{"compound": "hexagonal In₃Mg₆Ba₂", "space_group": "P-62m", "method": "DFT (r2SCAN)", "elastic constant (C11) [GPa]": 50.9, "elastic constant (C12) [GPa]": 21.6, "elastic constant (C13) [GPa]": 22.4, "elastic constant (C33) [GPa]": 49.0, "elastic constant (C44) [GPa]": 18.7}
{"compound": "monoclinic Zn₅Cu₂", "space_group": "C2/c", "method": "DFT (r2SCAN)", "absorption of a small sphere in water (400 to 700 nm) [μm²/μm³]": 13, "absorption of a small sphere in water (700 to 1350 nm) [μm²/μm³]": 2.6}